DFT results

According to HSE06 + spin-orbit coupling, electron carriers in X2-Sc₂SiO₅ has a Seebeck coefficient at 900 K (doping 1e+18 per cm³) of -768 μV/K, a Seebeck coefficient at 900 K (doping 1e+19 per cm³) of -570 μV/K, a Seebeck coefficient at 900 K (doping 1e+20 per cm³) of -371 μV/K and a Seebeck coefficient at 900 K (doping 1e+21 per cm³) of -174 μV/K. According to r²SCAN + spin-orbit coupling, valence-band holes in monoclinic Ba4 S1 Se1 Te2 [P2/m] has a Seebeck coefficient at 900 K (doping 1e+18 per cm³) of 657 μV/K, a Seebeck coefficient at 900 K (doping 1e+19 per cm³) of 460 μV/K, a Seebeck coefficient at 900 K (doping 1e+20 per cm³) of 274 μV/K and a Seebeck coefficient at 900 K (doping 1e+21 per cm³) of 130 μV/K.